Simulation summary

## MgAu6Sn [#123]
DFT-r2SCAN results
mean Bader basin volume (Mg): 5.6 Å³
mean Bader basin volume (Au): 20.4 Å³
mean Bader basin volume (Sn): 17.7 Å³

## CuMgMn3O8 [#12]
r2SCAN+U results
volume: 10.8 Å³ per atom

## MgPt3O6 [#65]
DFT-r2SCAN results
net moment: 0.00 μB per atom

## Pd4In [#12]
DFT-r2SCAN results
reflectance (450 nm): 53 %
reflectance (550 nm): 60 %
reflectance (633 nm): 65 %
reflectance (650 nm): 65 %

## SrPbU2O8 [#166]
r2SCAN shifted to the HSE06 gap results
refractive index at long wavelengths: 2.39
electronic permittivity: 5.71
refractive index at 589 nm: 2.52
birefringence at long wavelengths: 0.004
birefringence at 589 nm: 0.053
Abbe number: 13

## In2Ga6Al [#65]
DFT-r2SCAN results
field gradient Vzz (In): -1.40 ×10²¹ V/m²
field gradient's asymmetry (In): 0.55
quadrupole coupling size (In): 26.1 MHz
highest NQR line (In): 4.24 MHz
field gradient Vzz (Al): 1.04 ×10²¹ V/m²
field gradient's asymmetry (Al): 0.27

## NbNi6Al [P4/mmm]
DFT-r2SCAN results
resistivity at 300 K (a): 15 μΩ cm
resistivity at 300 K (c): 22 μΩ cm

## MnO2 [#166]
r2SCAN with spin–orbit coupling results
magnetic anisotropy constant: 0.68 MJ/m³
magnetic anisotropy energy: 0.13 meV per magnetic atom
magnetic anisotropy field: 1.5 T
magnetic hardness parameter: 0.83
bound on the energy product: 247 kJ/m³
spin magnetisation: 1.12 T

## CuAgAu4 [#12]
DFT-r2SCAN results
states at Fermi level with spin-orbit coupling: 0.27 per eV per atom

## LaCoB3O7 [Cmme], at 300 K
r2SCAN+U results
frequency below which heat is carried (50%): 90 cm-1
frequency below which heat is carried (90%): 491 cm-1

## Rh2Si (001) [#62], 11.1 Å film
DFT-r2SCAN results
mean distance to the nearest neighbour: 2.390 Å
distance between the film's outermost nuclei: 9.803 Å
shortest distance between two atoms: 2.301 Å

## TaFeCoGa [F-43m], (100) surface, ending in half a plane of FeCo over TaGa
DFT-r2SCAN results
work function: 4.21 eV

## Li2TiF6 [#136], at 9 GPa
DFT-PBEsol results
calculated smallest direct gap: 4.572 eV

## VBiO5 [#15], on the lattice of VSbO5
DFT-PBEsol results
lowest optical phonon at the zone centre (negative if imaginary): 21.74 cm⁻¹

## Sc2Mn3Ni [#12]
DFT-r2SCAN results
nearest neighbours (Mn–Mn): 2.53 Å
nearest neighbours (Mn–Ni): 2.56 Å
nearest neighbours (Sc–Ni): 2.98 Å

## CaVSi4O10 [P4/ncc]
DFT-HSE06 results
calculated least direct gap: 3.28 eV